| crystal | space group | case | theory | remark | result |
|---|---|---|---|---|---|
| magnesium titanium nitride (Mg4TiN4) | P-1 | - | r2SCAN | - | electron Fröhlich coupling constant 0.977; polaron binding energy for electrons 80 meV; polaron-renormalized electron effective mass 0.58 m₀; Fröhlich coupling constant α for holes 2.76; hole polaron stabilization energy 229 meV |
| Mg3YCu3 | - | (0001) film, about 9 Å thick (on the ordered crystal's own axes), with Zn for the outermost Mg | HSE12s | - | work function φ 3.76 eV |
| PtCuIn4 | P4/mmm | - | r2SCAN | - | optical absorption per unit volume of a small spherical particle in water between 400 and 700 nm 14 μm²/μm³; optical absorption per unit volume of a small spherical particle in water between 700 and 1350 nm 3.3 μm²/μm³ |
| Ca2Ge3O8 | C2/m | - | SevenNet-l3i5 (machine-learned potential) | - | bulk modulus K 130 GPa |
| lithium iridium selenide (LiIrSe2) | R-3m | - | r²SCAN+D3(BJ) | - | minimum optical phonon frequency ω_min at the Γ point (imaginary modes negative) 123.2 cm⁻¹ |
| monoclinic copper germanium sulfide | Cc | N substituting for S, Wyck. 4a, frac. coords. 0.38 0.08 0.13 | HSE06 | - | acceptor ionization energy (0/-) 0.06 eV; transition level ε(0/-) measured down from the CBM 1.14 eV |
| samarium rhenium oxide (Sm3Re2O9) | P-1 | - | r2SCAN | - | bulk modulus K 151 GPa |
| YCu2Zn10 | Fmmm | - | r2SCAN | - | wavelength of the reflectance dip 520 nm; reflectance at the dip 60 % |
| palladium vanadium sulfide (PdVS2) | R-3m | - | r2SCAN | - | Re ε_r at 633 nm wavelength 2.9; imaginary permittivity ε″ at 633 nm 14 |
| bismuth zinc chromium oxide (Bi2ZnCrO6) | Cm | - | HSE06 | - | largest magnitude of the magnetisation integrated over one Cr-centred atomic sphere 1.60 μ_B |
| Mg-Ni-Ga compound Mg2NiGa | P6_3/mmc | - | r2SCAN | - | ρλ along the worst axis 42.2 ×10⁻¹⁶ Ω m² |
| V-Pd compound V5Pd | Cmmm | under an applied pressure of 1.5 GPa | WC | - | density of states within about 0.2 eV of the Fermi energy 0.913 states/eV per atom |
| barium silver sulfide (Ba3Ag2S4) | C2/m | p-type carriers | r²SCAN with spin–orbit coupling | - | S (900 K, doping 1e+18 cm⁻³) 761 uV/K; S (900 K, doping 1e+19 cm⁻³) 563 uV/K; S (900 K, doping 1e+20 cm⁻³) 366 uV/K; S (900 K, doping 1e+21 cm⁻³) 183 uV/K |
| manganese(II) hexacyanoruthenate(II) (Mn2Ru(CN)6) | P-31m | - | r2SCAN | - | bulk modulus K 70 GPa |
| Cu-Au-Sn compound CuAu4Sn | Pmmm | - | r2SCAN | - | NN Cu–Au separation 2.68 Å; nearest-neighbour spacing d(Au–Au) 2.85 Å; NN Au–Sn separation 3.04 Å |
| germanium(IV) sulfate (Ge(SO4)2) | C2/c | - | r²SCAN+rVV10 | - | C11 58.6 GPa; C12 11.1 GPa; C13 27.3 GPa; C22 21.1 GPa; C23 4.7 GPa; C33 74.1 GPa |
| Er-Ni-Sn compound Er6Ni2Sn | Immm | - | r2SCAN | - | elastic shear modulus 29 GPa; modulus of elasticity in tension 75 GPa |
| Sc-Hf-Ti-In compound Sc4HfTiIn6 | I4/mmm | under biaxial strain of +2.25% in the (001) plane, other dimensions fixed | PET-OMat-S (machine-learned potential) | - | minimum optical phonon frequency ω_min at the Γ point (imaginary modes negative) 57.32 cm⁻¹ |
| ScLa2Ga3 | P4/mmm | - | PET-OMat-S (machine-learned potential) | without LO-TO splitting | highest Γ-point phonon frequency 182 cm⁻¹ |
| niobium gallium fluoride (NbGaF6) | P312 | biaxially strained by -0.8% in the (0001) plane | r2SCAN | doubtful: it relaxed to a cell whose proportions differ from the given one's by over 8% | average volume per atom 17.5 Å³ per atom |
| LaRu2GeP | I4mm | - | PBEsol | - | formation enthalpy -0.93 eV atom⁻¹ |
| copper yttrium bismuth oxide (Cu2YBiO6) | R3 | - | HSE06 | doubtful | calculated minimum vertical band gap 1.548 eV; maximum local spin moment 0.900 μ_B |
| Ti6GeSi2 | P-62m | - | r2SCAN | - | mean Bader atomic volume of titanium 12.1 Å3; mean Bader atomic volume of germanium 22.9 Å3; mean Bader atomic volume of silicon 23.8 Å3 |
| NaPuO5As | C2/c | - | r2SCAN | - | energy above the convex hull 42 meV atom⁻¹; cohesive energy E_c 5.01 eV atom⁻¹; density ρ 5.74 g/cc; formation energy with SOC -2.351 eV atom⁻¹ |